Simulation summary

With PET-OMAD-S (machine-learned potential), we obtain for AlLaGe (I4_1md) ((001) biaxial strain, ε = +3.6%) an energy difference ΔE with respect to the unstrained lattice of 19.85 meV per atom and a ⟨σ∥⟩ (tension positive) of 3.649 GPa.